DFT results

RhPd in P3m1 was studied in r2SCAN, where its lattice parameter a equals 2.724 angstrom, its c equals 8.922 angstrom, its density ρ equals 12.12 g cm⁻³ and its average nearest-neighbor distance ⟨d<sub>NN</sub>⟩ equals 2.678 angstrom.